Calculated properties

With r2SCAN, we obtain for LuY4Co4Al3 (space group Pmc21) a unit cell volume (Z = 2) of 464.9 Å³. With PBEsol, we obtain for Zr2NiAg (space group Fm-3m) a cell volume of 284.2 Å³ and a number of atoms in the cell of 16. Calculations on Si<sub>3</sub>C<sub>2</sub>N<sub>6</sub> (space group R-3c, #167) with HSE06 yield a unit cell volume (hexagonal axes) of 582.8 Å³ and a number of formula units Z of 6. With PBE, we obtain for CsRbSe (space group Pnma) a conventional cell volume (12 atoms) of 575.5 Å³. Calculations on HfZrS<sub>4</sub> (space group P-3m1, #164) with SevenNet-0+D3(BJ) (machine-learned potential) yield a unit cell volume of 129.7 Å³ and a number of atoms in the cell of 6. With r2SCAN, we obtain for LiCdInTe2Se (space group Cm) a cell volume V of 377.9 Å³, a number of formula units Z of 2 and a volume per atom of 31.49 Å³. Calculations on NbSSe (space group P-3m1, #164) with PBE+D3(BJ) yield a volume of the conventional unit cell of 119.7 Å³ and a number of formula units Z of 2. With PBE, we obtain for HfO2 (space group P6222) a cell volume (Z = 3) of 220.2 Å³ and a volume per atom of 24.47 Å³.